Computed values

## orthorhombic Y2CuAg (#38)
DFT (r2SCAN) results
volume of the conventional unit cell: 185.6 Å³
number of atoms in the cell: 8

## Ga4Al2As3P3 (C2)
DFT (LDA) results
unit cell volume (24 atoms): 508.1 Å³

## hexagonal CsScS2 (#194)
DFT (r2SCAN) results
unit cell volume: 207.1 Å³
number of atoms in the cell: 8

## rhombohedral MgSc2GeO6 (#146)
MS0 results
cell volume V (hexagonal axes, Z = 3): 321.2 Å³